At the rev-vdW-DF2 level, ordered Zr$_{0.5}$Ti$_{0.5}$Se$_{1.25}$S$_{0.75}$ (space group Cm) shows a unit cell volume of 541.1 Å³ and a number of atoms in the cell of 24.
At the PET-OMAD-S (machine-learned potential) level, GaSc3N4 (space group Pm) (remark: doubtful) shows a volume of the conventional unit cell (8 atoms) of 101.0 Å³.
According to DFT-r2SCAN, Cr2 Nb1 O8 W1 (space group Cmmm) has a cell volume V of 255.8 Å³ and a number of atoms in the cell of 24.
At the DFT (LDA) level, 2H-SnS2 (space group P-3m1) shows a unit cell volume of 64.25 Å³, a number of atoms in the cell of 3 and a volume per atom of 21.42 Å³.
At the DFT-PBEsol level, MgAgSb (space group F-43m) shows a conventional cell volume of 271.3 Å³ and a number of atoms in the cell of 12.
At the DFT-r2SCAN level, As2 Li2 Mg1 Pd2 (space group R$\bar{3}$m) shows a cell volume V (hexagonal axes) of 354.5 Å³ and a number of atoms in the cell of 21.
According to DFT-r2SCAN, Hf1 Ni1 Rh1 Zn1 (space group I$\bar{4}$m2) has a unit cell volume (8 atoms) of 115.3 Å³ and a volume per atom of 14.41 Å³.
At the MACE-MPA-0 (machine-learned potential) level, zinc-blende niobium mononitride (space group F$\bar{4}$3m) shows a cell volume V of 103.8 Å³ and a number of formula units Z of 4.
According to DFT-r2SCAN, Th3Mn2Co3Al (space group Amm2) has a unit cell volume (18 atoms) of 339.1 Å³.
At the TM level, Ac2 La1 Na3 Te6 (space group C2/m) shows a unit cell volume (Z = 2) of 836.4 Å³ and a volume per atom of 34.85 Å³.
According to SevenNet-l3i5 (machine-learned potential), Co1 In2 Sn1 (space group P6$_3$/mmc) has a cell volume V of 163.4 Å³ and a number of formula units Z of 2.
At the DFT-PBE level, rock-salt cadmium sulphide (space group Fm$\bar{3}$m) shows a unit cell volume of 165.3 Å³, a number of formula units Z of 4 and a volume per atom of 20.66 Å³.
According to DFT-r2SCAN, Ag2 Bi2 Sb1 Sn1 (space group Cm) has a unit cell volume (12 atoms) of 332.1 Å³ and a volume per atom of 27.67 Å³.
At the DFT (LDA) level, Ge1 Si2 (space group C2/m) shows a unit cell volume (Z = 4) of 242.9 Å³.
According to revPBE, orthorhombic LaInO3 (space group Pnma) has a cell volume V of 295.0 Å³ and a number of atoms in the cell of 20.
According to DFT-r2SCAN, Co1 Ir2 Nb1 (space group Ama2) has a unit-cell volume of 223.9 Å³ and a number of formula units Z of 4.